{"formula": "face-centered cubic Co", "xc": "PBE", "unit cell volume [Å³]": 43.40, "number of atoms in the cell": 4}
{"formula": "CaAl2Se4", "sg": "Cccm", "xc": "r2SCAN", "unit cell volume (28 atoms) [Å³]": 711.8}
{"formula": "tetragonal AuCsI3", "sg": "I4/mmm", "xc": "PBE", "cell volume (20 atoms) [Å³]": 896.8}
{"formula": "ZrBiSe", "sg": "Immm", "xc": "PBEsol", "cell volume V (12 atoms) [Å³]": 288.5, "volume per atom [Å³]": 24.04}
{"formula": "HfCu2Cs2Te4", "sg": "C222", "xc": "PBEsol", "volume of the unit cell (18 atoms) [Å³]": 585.3}
{"formula": "Cd2SeTe", "sg": "R3m", "xc": "PBE+D3(BJ)", "volume of the conventional unit cell (hexagonal axes) [Å³]": 381.8, "number of formula units Z": 3}
{"formula": "AgInO", "sg": "P4/mmm", "xc": "r2SCAN", "unit cell volume [Å³]": 52.34, "number of formula units Z": 1}
{"formula": "FeNi", "sg": "R-3m", "xc": "EAM (force field)", "unit cell volume (hexagonal axes) [Å³]": 67.43, "number of atoms in the cell": 6, "volume per atom [Å³]": 11.24}
{"formula": "PtRh2YB", "sg": "P4/mmm", "xc": "rev-vdW-DF2", "volume of the unit cell [Å³]": 74.73, "number of formula units Z": 1}
{"formula": "Al3CuNiPt", "sg": "P4mm", "xc": "PBEsol", "unit cell volume (6 atoms) [Å³]": 78.01}
{"formula": "In6CoCa", "sg": "P4/mmm", "xc": "r2SCAN", "unit-cell volume (Z = 1) [Å³]": 194.0}
{"formula": "Sn5C3", "sg": "R3m", "xc": "PBEsol", "unit cell volume (hexagonal axes, Z = 3) [Å³]": 479.7}